Simulation summary

orthorhombic LuGdO3 in Pnma | r2SCAN | largest local spin moment inside an integration sphere 6.85 μB | energy by which the best altermagnetic configuration is favored over the best non-altermagnetic one -0.4 meV per magnetic atom
monoclinic AmO2H2Cl in P2_1/m | r2SCAN | largest local spin moment inside an integration sphere 5.52 μB
monoclinic Nb2CrMg2O8 in C2/c | r²SCAN+U | largest local spin moment inside an integration sphere 3.01 μB
orthorhombic MoScO4 in Pbcn | r²SCAN+U | largest local spin moment inside an integration sphere 0.55 μB | energy by which the best altermagnetic configuration is favored over the best non-altermagnetic one -25 meV per magnetic atom
tetragonal MnMg2CaS4 in I4/mmm | r2SCAN | largest local spin moment inside an integration sphere 4.31 μB
Cs2PuO4 in I4/mmm | r²SCAN+U | largest local spin moment inside an integration sphere 1.86 μB
orthorhombic Ni2CoLa2 in Immm | r2SCAN | largest local spin moment inside an integration sphere 1.82 μB
cubic CrInCs2Cl6 in Fm-3m | r²SCAN+U+rVV10 | largest local spin moment inside an integration sphere 2.91 μB